Computed values

PbCdS<sub>2</sub> (space group C2/m, monoclinic)
functional: rVV10
conventional cell volume: 192.6 Å³
number of atoms in the cell: 8

Sc<sub>5</sub>Sn<sub>3</sub> (space group P6<sub>3</sub>/mcm, hexagonal)
functional: DFT (r2SCAN)
cell volume (Z = 2): 374.6 Å³